Calculated properties

Calculations on Ti2O3 [C2/c] with r2SCAN+U yield a unit-cell volume (20 atoms) of 216.8 Å³. Calculations on Y2RhP [Amm2] with r2SCAN yield a unit cell volume of 167.9 Å³, a number of atoms in the cell of 8 and a volume per atom of 20.99 Å³.